Ba2MnPuSe5 [Cmc21] | r2SCAN+rVV10 | average QTAIM charge of Ba 1.45 e | average QTAIM charge of Mn 1.09 e | average QTAIM charge of Pu 1.78 e | average QTAIM charge of Se -1.16 e
LuScSe2O6F2 [Pm] | GGA-PBEsol | frequency of the lowest Γ-point optical mode (negative values denote imaginary frequencies) 53.72 cm-1 | direction-averaged optical dielectric constant 3.332 | static refractive index n(0) averaged over directions 1.825
Ti4CrGa3 [I4/mmm] | r²SCAN | 4p-projected electron count per Ga site in the occupied bands 2.5 | barycentre of the filled part of the Ga 4p band referenced to the Fermi energy -3.31 eV
largely disordered NiPb on amorphous ZrO2 | r2SCAN with HSE06 band edges (remark: a learned potential made the glass; doubtful) | p-type Schottky barrier height 3.914 eV
NbVFe2 [P4/mmm] | r²SCAN | hyperbolic bandwidth 0.00 eV | avg. Im ε_inter for λ from 800 to 2500 nm 46
Nb3Si2 (110) contact on BaZnF4 (010) | r2SCAN+rVV10 with HSE06 band edges (remark: this method failed a lab check: a barrier's change between two metals on one substrate) | n-type Schottky barrier height 1.08 eV | p-type Schottky barrier height 6.09 eV
La10Bi3Sb3 [P-62m] | r2SCAN+rVV10 | 6p-projected electron count per Bi site in the occupied bands 3.5 | barycentre of the filled part of the Bi 6p band referenced to the Fermi energy -2.52 eV | 5s-projected electron count per Sb site in the occupied bands 1.5 | barycentre of the filled part of the Sb 5s band referenced to the Fermi energy -9.28 eV | 5p-projected electron count per Sb site in the occupied bands 3.6 | barycentre of the filled part of the Sb 5p band referenced to the Fermi energy -2.58 eV
ordered Hf0.25Ti0.75O2 [P-1] | r²SCAN | splitting of the top two valence bands 0.01 eV